Computed values

Pd$_{2}$Cu$_{8}$AgAu$_{13}$ (space group Cmmm)
functional: r2SCAN meta-GGA
formation enthalpy: -0.1 eV/atom